DFT results

r2SCAN meta-GGA predicts that trigonal TaZrYO₆ [No. 163] has a cell volume V of 238.8 Å³, a number of formula units Z of 2 and a volume per atom of 13.26 Å³.
r²SCAN+U predicts that orthorhombic MoFe₂O₆ [No. 21] has a cell volume V (18 atoms) of 207.5 Å³.
DFT (PBE) predicts that tetragonal WTa [No. 129] has a cell volume V of 68.34 Å³ and a number of atoms in the cell of 4.
rev-vdW-DF2 gives orthorhombic GeTe [No. 63] a cell volume V (8 atoms) of 222.2 Å³.
DFT (PBE) predicts that monoclinic Al₂Cd₂InScO₈ [No. 6] has a cell volume V (Z = 1) of 173.6 Å³.
r²SCAN+D3 predicts that perovskite CuKF₃ [No. 140] has a cell volume V (Z = 4) of 261.2 Å³.
DFT (PBEsol) gives triclinic CdZnZr₄O [No. 2] a cell volume V of 251.6 Å³ and a number of atoms in the cell of 14.
r²SCAN+rVV10 gives monoclinic SnTiCu₂Cs₂O₆ [No. 11] a cell volume V of 450.5 Å³ and a number of formula units Z of 2.